Computed values

| compound | symmetry | case | functional | remark | result |
|---|---|---|---|---|---|
| tetragonal Ni2TbB2C (100) | I4/mmm | 3.5 Å thick film | PBEsol | - | surface energy per unit area 2.37 J/m² |
| tetragonal Bi4Pd15Mg | P4/mmm | - | r²SCAN | - | DOS(E_F) 0.42 per eV per atom |
| ZnCm6Si2S14 | P3 | - | r2SCAN shifted to the HSE06 gap | - | ordinary refractive index at 589 nm 2.77; refractive index along the c axis at 589 nm 2.75 |
| orthorhombic Al3TaTi2 | Cmmm | - | WC | - | calculated energy gap 0.00 eV |
| EuPdCuP2 | I-4m2 | - | r²SCAN | - | Eu 5d orbital occupancy per atom 1.9; Eu 4f orbital occupancy per atom 6.8; occupied Eu 4f band centre relative to E_F -0.37 eV; Pd 4d orbital occupancy per atom 9.2; occupied Pd 4d band centre relative to E_F -3.86 eV; Cu 3d orbital occupancy per atom 9.7 |
| tetragonal Ir6Ti2B | P4/mmm | point defect Ru_Ir (13-fold site), 1 in every 24 substituted | r²SCAN | - | a 3.992 angstrom; lattice parameter c 7.792 angstrom; average nearest-neighbor distance at the doped site 2.014 angstrom; atomic volume change ΔΩ/Ω_0 -0.141 % |
| non-crystalline aluminum strontium silicon oxide (Sr/(Al+Sr+Si) = 0.3, Si/(Al+Sr+Si) = 0.29) | - | - | HSE06 | a learned potential made the glass | calculated E_gap (incl. tail states) 5.226 eV |
| Ti2Ir2Au | P4/mbm | Pt substituting for Ir, 1 in 12 | HSE06 | - | DOS near E_F (about ±0.4 eV) 0.425 states/eV per atom |
| Ca2Pt2Ge | Fdd2 | - | r²SCAN | - | imaginary part of the interband dielectric function at 3 eV 7.6; imaginary part of the interband dielectric function at 5 eV 5.9 |
| ScTiNi2Sn2 | R3m | - | r²SCAN | - | ħω_p (intraband, unscreened) 2.57 eV; minimum unscreened ħω_p over polarizations 2.14 eV; energy of the lowest-lying plasmon 14.94 eV; total solar absorptance of an opaque surface 53 %; fraction of daylight transmitted by a 10-nm-thick film 21 %; spectral width of the indefinite-permittivity range 0.00 eV |
| triclinic TmCs3F6 | P-1 | - | r²SCAN | - | m_e* 0.49 m_0 |
| non-crystalline Ge–Se–S (9 at.% Ge, 67 at.% Se and 24 at.% S) | - | - | r2SCAN+rVV10 | a learned potential made the glass; this method failed its lab check; its conductivities tend to be low | κ_AF at 100 K 0.115 W/(m K); κ_AF at 150 K 0.119 W/(m K); κ_AF at 200 K 0.122 W/(m K); κ_AF at 250 K 0.123 W/(m K); κ_AF at 400 K 0.124 W/(m K); κ_AF at 500 K 0.124 W/(m K) |